First-principles data

## potassium cobalt telluride (KCo₂Te₂) (space group Cmmm), double counting: fixed, kelvin: 600
PBEsol+DMFT at 600 K with a fixed double counting, paramagnetic results
DMFT quasiparticle mass enhancement m*/mb: 3.20
Sommerfeld coefficient γ per formula unit from DMFT: 76.3 mJ/(mol K²)
largest long-lived local moment of the paramagnet along a single axis from dynamical mean-field theory: 1.30 μ_B
maximum instantaneous local moment along a single axis (DMFT): 1.78 μ_B